Calculated properties

Compound	Symmetry	System	Method	Remark	Midgap formation energy [eV]
Al4CdSb4S	R3m, No. 160	aluminum on the cadmium site (Al_Cd), in the growth limit that most favours this defect	r²SCAN+rVV10 with HSE06 band edges	-	0.63
LiSi2N3	Cmc21	interstitial Si, in the growth that favours it most	r²SCAN with HSE06 band edges	-	7.54
antifluorite Mg2Ge	-	magnesium self-interstitial (Mg_i), in the growth limit that most favours this defect	r²SCAN with HSE06 band edges	further charges may be stable	1.15
4H-AlN	-	carbon-on-nitrogen substitution (C_N), 2a site (0, 0, 0.31), most favorable growth conditions for the defect	r²SCAN with HSE06 band edges	-	1.52
bismuthinite (Bi2S3)	-	magnesium-on-bismuth substitution (Mg_Bi), 4c site (0.34, 0.25, 0.97), most favorable growth conditions for this defect	r²SCAN+rVV10 with HSE06 band edges	-	0.87
Al2CaTe4	P4/nbm, No. 125	aluminum on the calcium site (Al_Ca), in the growth limit that most favours this defect	r²SCAN+rVV10 with HSE06 band edges	-	1.69
P2O5	Fdd2	interstitial Li, in the growth that favours it most	r²SCAN with HSE06 band edges	further charges may be stable	0.75
P2Te2O9	Cc, No. 9	nitrogen-on-oxygen substitution (N_O), 4a site (0.48, 0.11, 0.39), most favorable growth conditions for the defect	r²SCAN with HSE06 band edges	-	2.62
SrCuSb	P63/mmc	Cr on Cu's site, in the growth that favours it most	r²SCAN+rVV10 with HSE06 band edges	-	0.74
Pb2(BO3)Br	P321	N on O's site, in the growth that favours it most	r²SCAN with HSE06 band edges	-	2.21
beta-Ge3N4	P63/m, No. 176	nitrogen on the germanium site (N_Ge), in equilibrium with the competing phases the host would decompose into	r²SCAN with HSE06 band edges	-	7.80
SnZrF6	P2/c, No. 13	aluminum-on-zirconium substitution (Al_Zr), in the growth limit that most favours this defect	r²SCAN+rVV10 with HSE06 band edges	further charges may be stable	1.61
orthorhombic perovskite GaYO3	-	chlorine-on-oxygen substitution (Cl_O), position 8d, fractional coordinates 0.2, 0.55, 0.7, growth limit with the lowest E_form for this defect	r²SCAN with HSE06 band edges	further charges may be stable	2.36
Si2ON2	Cmc21, No. 36	sulfur-on-nitrogen substitution (S_N), in the growth limit that most favours this defect	r²SCAN with HSE06 band edges	-	2.65
AlGaO3	R32, No. 155	nitrogen-on-oxygen substitution (N_O), Wyckoff site 9e at 0.71, 0, 0.5, growth conditions giving the lowest defect formation energy	r²SCAN with HSE06 band edges	further charges may be stable	2.45
Ag6W3O8(TeO3)4	C2/c	interstitial H, in equilibrium with the phases into which the crystal would decompose	r²SCAN with HSE06 band edges	-	0.77
BaZr4(PO4)6	R-3	Zr on Ba's site, in the growth that favours it most	r²SCAN with HSE06 band edges	further charges may be stable	2.50
Ga2SrO4	P21/c, No. 14	fluorine-on-oxygen substitution (F_O), Wyckoff site 4e at 0.19, 0.72, 0.42, growth conditions giving the lowest defect formation energy	r²SCAN with HSE06 band edges	-	0.08
cristobalite-type BPO4	-	interstitial copper atom (Cu_i), in the growth limit that most favours this defect	r²SCAN with HSE06 band edges	further charges may be stable	2.63
Mo4Nd2TlLiO16	C2/c, No. 15	lead-on-thallium substitution (Pb_Tl), in the growth limit that most favours this defect	r²SCAN with HSE06 band edges	further charges may be stable; Its formation energy is below zero at every Fermi level, so either the crystal takes up this defect in bulk, or a competing phase that would limit it isn't listed	-0.82
ZnGaAlO4	Imma	Ga on Al's site, in the growth that favours it most	r²SCAN with HSE06 band edges	-	0.08
ZnMg2S3	Cc, No. 9	magnesium on the zinc site (Mg_Zn), in the growth limit that most favours this defect	r²SCAN with HSE06 band edges	-	0.01
PdSO4	C2/c, No. 15	chlorine-on-oxygen substitution (Cl_O), Wyckoff position 8f (0.01, 0.22, 0.09), at the chemical potential limit most favorable to the defect	r²SCAN with HSE06 band edges	-	2.28
ordered MgSe0.8S0.2	Immm, No. 71	iron-on-magnesium substitution (Fe_Mg), Wyckoff position 4i (0, 0, 0.2), at the chemical potential limit that most favours the defect	r²SCAN with HSE06 band edges	-	0.58
UCaBa2O6	C2/m, No. 12	barium vacancy (V_Ba), in the growth limit that most favours this defect	r²SCAN with HSE06 band edges	-	1.38
clinosafflorite (CoAs2)	-	tin-on-arsenic substitution (Sn_As), Wyckoff site 4e at 0.35, 0.63, 0.13, growth conditions giving the lowest defect formation energy	r²SCAN with HSE06 band edges	-	0.69
pyrite-type CdS2	-	sulfur vacancy (V_S), in the growth limit that most favours this defect	r²SCAN with HSE06 band edges	-	0.84
Bi2Ti4O11	C2/c	Bi on Ti's site, site 8f at 0.15 0.26 0.02, in the growth that favours it most	r²SCAN with HSE06 band edges	-	1.88
In2CaS4	Cccm, No. 66	fluorine-on-sulfur substitution (F_S), Wyckoff position 8l (0.21, 0.93, 0), growth limit with the lowest defect formation energy	r²SCAN with HSE06 band edges	further charges may be stable	1.17
BiSe2	C2/m, No. 12	oxygen-on-selenium substitution (O_Se), Wyckoff position 4i (0.31, 0, 0.38), at the chemical potential limit that most favours the defect	r²SCAN+rVV10 with HSE06 band edges	-	0.68
In2GeSe	I-42d, No. 122	germanium self-interstitial (Ge_i), in the growth limit that most favours this defect	r²SCAN+rVV10 with HSE06 band edges	further charges may be stable	1.53
GaInZnO4	R3m, No. 160	interstitial nitrogen atom (N_i), in the growth limit that most favours this defect	r²SCAN with HSE06 band edges	further charges may be stable	4.52